Calculated properties

| Compound | Symmetry | Method | Formation energy [eV per atom] |
|---|---|---|---|
| Ba2Zn3Ga4Sn | P-4m2 | r2SCAN | -0.41 |